Simulation summary

We ran r2SCAN on Pd$_{6}$WMg [No. 123] and found that its energy above hull is 0.0 meV/atom, its cohesive energy is 4.59 eV/atom, its states at Fermi level is 0.21 per eV per atom, its unenhanced Sommerfeld coefficient is 3.92 mJ/(mol K²), its density is 11.78 g/cm³ and its formation energy with spin-orbit coupling is -0.298 eV/atom.
We ran r2SCAN on CoPrSb$_{2}$ [No. 129] and found that its energy above hull is 88 meV/atom, its states at Fermi level is 0.39 per eV per atom, its unenhanced Sommerfeld coefficient is 3.64 mJ/(mol K²), its density is 7.64 g/cm³, its net moment without 4f moments is 0.00 μB per formula unit and its formation energy with spin-orbit coupling is -0.680 eV/atom.